Within r²SCAN+rVV10, C10H16AgF6N4P (space group C2/c) is found to have a m_h* along c of 0.41 m₀.
Within r²SCAN with HSE06 band edges, Si on Al's site in CuMg2AlSe4 (space group I-42m) (remark: further charges may be stable) is found to have a transition level ε(+/-) measured from the VBM of 2.20 eV and a transition level ε(+/-) measured down from the CBM of 0.52 eV.
MoMg₂B₆ (space group #191) was studied in r2SCAN, where its molybdenum 4d density of states at the Fermi energy per eV per molybdenum atom equals 0.55 and its boron 2p density of states at the Fermi energy per eV per boron atom equals 0.099.
Within r2SCAN, InZn₃CuS₅ (space group #1) is found to have a C24 of -0.2 GPa, a C25 of 0.0 GPa, a C26 of 0.2 GPa, a C34 of -0.1 GPa, a C35 of 0.1 GPa and a C36 of -0.1 GPa.
RbNa2MnS4 (space group I-42m) was studied in r²SCAN+rVV10, where its energy offset ΔE to the next same-spin valence band equals 0.06 eV.
Ta₃Sr₂FrO₁₀ (space group #123) was studied in HSE06, where its calculated band-gap energy equals 3.5 eV.
KHoBeF6 (space group P21/m) was studied in r2SCAN, where its splitting of the top two valence bands equals 0.07 eV.
the V(110)/WSe₂(0001) interface was studied in r²SCAN+rVV10 with HSE06 band edges (remark: this method failed a lab check: a barrier's change between two metals on one substrate), where its electron barrier height equals 0.628 eV and its hole barrier height equals 0.787 eV.
Within r²SCAN+rVV10, AlSe₂ (space group #164) is found to have a calculated density of 4.92 g/cm^3, a decomposition energy ΔE_d (compound minus competing phases) of 214 meV per atom, an E_coh of 3.66 eV per atom and an electronic density of states at the Fermi level N(E_F) of 0.61 per eV per atom.
Within HSE06, TaNiSr₄O₈ (space group #65) is found to have a calculated band-gap energy of 1.8 eV.
InAlSe2 (space group C2/m) (on the lattice of InAlS2) was studied in PBEsol, where its lowest optical-branch frequency at the BZ center (negative for an imaginary mode) equals 32.99 cm^-1.
Al₁₁IrSr (space group #12) was studied in r2SCAN, where its real part of the dielectric constant at a wavelength of 633 nm equals -17 and its imaginary part of the dielectric constant at a wavelength of 633 nm equals 31.
Within r2SCAN, InAgSiS₄ (space group #82) is found to have a hole conductivity effective mass (directional harmonic mean) of 1.091 m₀.
Within r2SCAN, YAg2Sb2 (space group Cmcm) is found to have an absorption cross section per unit volume of a small sphere in water from 400 to 700 nm of 16 μm²/μm³ and an absorption cross section per unit volume of a small sphere in water from 700 to 1350 nm of 6.6 μm²/μm³.
Electrons in Ag₂O₃ (space group #43) was studied in r²SCAN with spin–orbit coupling (remark: The undoped crystal's own electrons and holes change the coefficient by 10 μV/K or more up to 10¹⁸ per cm³ at 600 K and up to 10¹⁹ at 900 K, and the second set's often at heavier doping and lower temperature too. Those values hang on the gap, and on giving electrons and holes the same relaxation time. r2SCAN usually makes a gap too narrow. HSE06 gives these bands a gap of 1.71 eV), where its largest ratio of power factor to scattering time at 300 K equals 13 ×10¹⁰ W/(m K² s), its largest ratio of power factor to scattering time at 600 K equals 28 ×10¹⁰ W/(m K² s) and its largest ratio of power factor to scattering time at 900 K equals 40 ×10¹⁰ W/(m K² s).
V2GaC (space group P63/mmc) was studied in r2SCAN, where its DOS near E_F (about ±0.2 eV) equals 0.568 states/eV per atom, its G_Hill equals 132.6 GPa, its Hill Young's modulus E_H equals 321.9 GPa, its elastic modulus C11 equals 349.4 GPa, its elastic modulus C12 equals 77.52 GPa and its elastic modulus C13 equals 127.2 GPa.